At the r²SCAN+U level, In3MoO6 (Ibca) shows a formation energy from the elements of -1.9 eV/atom.

According to r²SCAN+rVV10, Rb6Au2BrCl3 (C2/m) has a formation energy from the elements of -1.5 eV/atom.

At the r²SCAN level, a statistically disordered mixed crystal of TiCuxIr1−xSi (x = 0.75) (Pnma) shows a formation energy from the elements of -0.7 eV/atom.

At the PBEsol level, Ca5Mg (C2/m) shows a formation energy from the elements of 0.0 eV/atom.

At the MACE-MPA-0 (machine-learned potential) level, ZrPtNi4 (F-43m) shows a formation energy from the elements of -0.5 eV/atom.

At the r²SCAN+rVV10 level, Rb2PdBr2Cl2 (Pmm2) shows a formation energy from the elements of -1.5 eV/atom.

According to HSE06, TiNbAl2 (P4/mmm) has a formation energy from the elements of -0.5 eV/atom.

At the PBEsol level, Al4P3As (P3m1) shows a formation energy from the elements of -0.5 eV/atom.

According to r²SCAN, Ba3CuIn (C2/m) has a formation energy from the elements of -0.2 eV/atom.

According to r²SCAN, Mg5Pd4Al4 (I4/m) has a formation energy from the elements of -0.6 eV/atom.

At the r²SCAN level, K3Pa2UN6 (C2/m) shows a formation energy from the elements of -1.4 eV/atom.

At the r²SCAN-L level, Hf6Al3CN2 (C2/m) (remark: doubtful: it includes the strain energy of another functional's geometry) shows a formation energy from the elements of -1.0 eV/atom.